Simulation summary

Formula, Symmetry, Functional, Result
tetragonal ScIrCoIn, "I-4m2, #119", HSE06 hybrid DFT, unit cell volume 125.3 Å³; number of atoms in the cell 8
RhSi, P21/c, "PET-OMat (a learned potential that was trained on PBE), at its own relaxed structure and not DFT's", unit-cell volume (Z = 4) 107.8 Å³
hexagonal NaNbN2, "P63/mmc, #194", r2SCAN+rVV10, cell volume V (8 atoms) 94.88 Å³
In3AlGaPAs4, C2, MACE-MPA-0 (machine-learned potential), unit cell volume 1061 Å³; number of formula units Z 4
orthorhombic SiSe, "Pnma, #62", r2SCAN+rVV10, volume of the unit cell (Z = 4) 175.1 Å³; volume per atom 21.89 Å³
rhombohedral In5NP2As2, "R3m, #160", GFN1-xTB (tight binding), unit cell volume (hexagonal axes) 750.0 Å³; number of formula units Z 3
tetragonal NaAgZnSiTe4, "I-4, #82", PET-OMat-S (machine-learned potential), unit-cell volume (16 atoms) 516.9 Å³
Hf2ReS3Te3, P3m1, vdW-DF3-opt2, unit cell volume 220.4 Å³; number of formula units Z 1
tetragonal MgNiO2, "P4/mmm, #123", HSE06 hybrid DFT, cell volume (4 atoms) 36.56 Å³
orthorhombic Ca2Pt2Zn, "Immm, #71", HSE06 hybrid DFT, unit cell volume 211.9 Å³; number of formula units Z 2
monoclinic Ge3CSi4O16, "C2, #5", MACE-MPA-0 (machine-learned potential), unit cell volume 681.1 Å³; number of atoms in the cell 48; volume per atom 14.19 Å³
tetragonal MgTaOs2, "P4/mmm, #123", PET-MAD-S 1.6 (machine-learned potential), unit cell volume (Z = 1) 62.15 Å³
trigonal CsRbNbF6, "P-31c, #163", r2SCAN meta-GGA, unit cell volume (Z = 2) 380.2 Å³
HfPdCuIn, Imm2, DFT (PBEsol), volume of the unit cell 132.3 Å³; number of atoms in the cell 8; volume per atom 16.53 Å³
trigonal Li4BiCu3Sb6S14, "P3, #143", r2SCAN meta-GGA, unit-cell volume 615.2 Å³; number of atoms in the cell 28
Pd2Rh2Ni, Cm, DFT (PBEsol), unit cell volume 133.5 Å³; number of atoms in the cell 10